We ran PBEsol+DMFT on hexagonal VSn in P6/mmm, #191 (+2% biaxial strain in the (10-10) plane) and found that its Sommerfeld constant is 7.956 mJ/(mol K²). We ran DFT (r2SCAN) on orthorhombic La5Pt4Au in Immm, #71 and found that its E_above_hull is 31 meV/atom, its cohesive energy Ec is 5.75 eV atom⁻¹, its electronic DOS g(EF) is 0.49 per eV per atom, its unrenormalised electronic heat capacity coefficient is 11.5 mJ/(mol K²), its density is 10.04 g/cm³ and its formation energy with SOC is -1.125 eV atom⁻¹.